DFT-HSE06 gives β-cristobalite SiO$_2$ (I-42d) a cell volume (12 atoms) of 184.4 Å³.

DFT-r2SCAN predicts that hexagonal BaLaZn$_4$ (P6/mmm) has a volume of the unit cell of 152.4 Å³ and a number of formula units Z of 1.

rev-vdW-DF2 gives orthorhombic Cs$_2$SiAs$_2$ (Ibam) a unit cell volume (20 atoms) of 704.8 Å³.

MACE-MPA-0 (machine-learned potential) predicts that monoclinic BAl$_3$N$_2$As$_2$ (Cm) has a unit cell volume of 230.6 Å³, a number of atoms in the cell of 16 and a volume per atom of 14.41 Å³.

DFT-PBE predicts that Sc$_2$CF$_2$ MXene has a cell volume V (5 atoms) of 69.35 Å³.

DFT-r2SCAN predicts that trigonal ScAl$_5$N$_5$ (P3m1) has a cell volume V of 501.6 Å³ and a number of atoms in the cell of 44.

LAK gives cubic LiAg$_2$Al (Fm-3m) a volume of the unit cell of 266.0 Å³, a number of atoms in the cell of 16 and a volume per atom of 16.63 Å³.

DFT-PBEsol gives tetragonal TaZrCu (I4mm) a cell volume V of 101.4 Å³, a number of formula units Z of 2 and a volume per atom of 16.91 Å³.

r2SCAN+rVV10 gives monoclinic Ba$_4$Sr$_3$Zn (Cm) a cell volume V of 872.2 Å³, a number of formula units Z of 2 and a volume per atom of 54.51 Å³.

DFT-r2SCAN gives tetragonal CsNa$_2$SbO$_4$ (I-42m) a conventional cell volume of 290.6 Å³ and a number of formula units Z of 2.

DFT-r2SCAN predicts that B20 RuGe has a conventional cell volume (8 atoms) of 114.4 Å³.

PBE+U predicts that MnZnSnO4 (Pnma) has a unit cell volume (Z = 4) of 367.9 Å³.

DFT-HSE06 predicts that BaSrNiF6 (P3m1) has a cell volume V (Z = 1) of 123.4 Å³.

DFT-PBEsol predicts that hexagonal FeTe (P63/mmc) has a unit cell volume (4 atoms) of 69.14 Å³.

DFT-HSE06 predicts that tetragonal Ac$_2$S$_3$ (I-42d) has a cell volume V of 2210 Å³ and a number of formula units Z of 16.

DFT-PBEsol gives tetragonal Ti$_2$VAu (P4/mmm) a volume of the unit cell (4 atoms) of 61.68 Å³.

DFT-PBEsol gives orthorhombic ZrTiAs$_2$TeSe (Imm2) a unit cell volume of 237.6 Å³ and a number of formula units Z of 2.

DFT-PBEsol predicts that orthorhombic Ba$_4$AlGa$_3$O$_{10}$ (Fmm2) has a conventional cell volume (72 atoms) of 1057 Å³.

DFT-HSE06 predicts that tetragonal K$_3$VO$_4$ (I-42m) has a cell volume V of 324.5 Å³, a number of atoms in the cell of 16 and a volume per atom of 20.28 Å³.

r2SCAN+U predicts that monoclinic CsPuCl$_4$ (P2$_1$/c) has a unit cell volume of 419.9 Å³ and a number of atoms in the cell of 12.

PBE+D3(BJ) predicts that Pt4S3Se5 (P3m1) has a unit cell volume (12 atoms) of 224.7 Å³ and a volume per atom of 18.72 Å³.

DFT-r2SCAN predicts that Al2Ga2SnAs2Se (C2) has a cell volume V (16 atoms) of 397.6 Å³ and a volume per atom of 24.85 Å³.

DFT-PBEsol predicts that trigonal CoIr$_2$ (P-3m1) has a volume of the conventional unit cell (Z = 1) of 39.02 Å³.

r2SCAN+rVV10 predicts that Ag2CdSiTe2Se2 (C2) has a volume of the unit cell of 446.2 Å³, a number of formula units Z of 2 and a volume per atom of 27.89 Å³.

PET-OMAD-S (machine-learned potential) gives hcp Mg (P63/mmc) a unit cell volume of 44.83 Å³ and a number of atoms in the cell of 2.

CHGNet 0.3.0 (machine-learned potential) predicts that monoclinic TiSiGe (C2/m) has a volume of the unit cell of 365.0 Å³ and a number of formula units Z of 8.

DFT-PBEsol gives monoclinic MgZnSi$_2$O$_6$ (C2/c) a unit-cell volume (40 atoms) of 437.8 Å³ and a volume per atom of 10.94 Å³.

DFT-PBE gives cubic perovskite PbSnO$_3$ a cell volume V of 70.11 Å³ and a number of formula units Z of 1.

DFT-r2SCAN predicts that tetragonal La$_2$Cu$_4$InSn$_3$ (P-4m2) has a unit cell volume of 213.7 Å³ and a number of atoms in the cell of 10.

DFT-PBEsol gives delafossite CuAlO$_2$ (R-3m) a unit cell volume (hexagonal axes) of 119.1 Å³ and a number of atoms in the cell of 12.

DFT-HSE06 predicts that BaCd5 (P6/mmm) has a volume of the conventional unit cell of 162.1 Å³, a number of formula units Z of 1 and a volume per atom of 27.02 Å³.

DFT-PBEsol gives rhombohedral FeCo$_3$Ni$_3$ (R3m) a volume of the unit cell (hexagonal axes, 21 atoms) of 220.5 Å³.